r2SCAN and r2SCAN+rVV10 run on 3R-moly disulfide (R3m) (remark: signs depend on the cell's orientation) finished: electronic part of the linear electro-optic coefficient r33 = 1.40 pm/V, electronic part of the linear electro-optic coefficient r22 = 0.05 pm/V, electronic part of the linear electro-optic coefficient r51 = 0.14 pm/V, electronic part of the linear electro-optic coefficient r13 = 0.06 pm/V
DFT-r2SCAN run on CaAlAsO (P63mc) (remark: signs depend on the cell's orientation) finished: electronic part of the linear electro-optic coefficient r13 = 0.30 pm/V, electronic part of the linear electro-optic coefficient r51 = 0.42 pm/V, electronic part of the linear electro-optic coefficient r33 = 0.46 pm/V
r2SCAN and r2SCAN+rVV10 run on tetragonal gold indium selenide (AuInSe2) (I-42m) (remark: signs depend on the cell's orientation) finished: electronic part of the linear electro-optic coefficient r41 = 2.12 pm/V, electronic part of the linear electro-optic coefficient r63 = 1.88 pm/V
DFT-r2SCAN run on hexagonal calcium monophosphide (CaP) (P-6m2) (remark: signs depend on the cell's orientation) finished: electronic part of the linear electro-optic coefficient r22 = 1.10 pm/V
DFT-r2SCAN run on hexagonal strontium tin oxide (Sr2Sn3O8) (P6_3mc) (remark: signs depend on the cell's orientation) finished: electronic part of the linear electro-optic coefficient r33 = 0.78 pm/V, electronic part of the linear electro-optic coefficient r51 = -0.15 pm/V, electronic part of the linear electro-optic coefficient r13 = -0.12 pm/V
DFT-r2SCAN run on Ga2SbP (I-42d) (remark: signs depend on the cell's orientation) finished: electronic part of the linear electro-optic coefficient r41 = 2.82 pm/V, electronic part of the linear electro-optic coefficient r63 = 2.81 pm/V
DFT-r2SCAN run on tetragonal ordered HgSn0.5Si0.5P2 (I-4) (remark: signs depend on the cell's orientation) finished: electronic part of the linear electro-optic coefficient r63 = -4.45 pm/V, electronic part of the linear electro-optic coefficient r41 = -4.54 pm/V, electronic part of the linear electro-optic coefficient r51 = 0.97 pm/V, electronic part of the linear electro-optic coefficient r13 = 0.95 pm/V
DFT-r2SCAN run on tetragonal niobium cobalt aluminum antimonide (Nb2Co2AlSb) (I-42d) (remark: signs depend on the cell's orientation) finished: electronic part of the linear electro-optic coefficient r63 = 1.05 pm/V, electronic part of the linear electro-optic coefficient r41 = 1.04 pm/V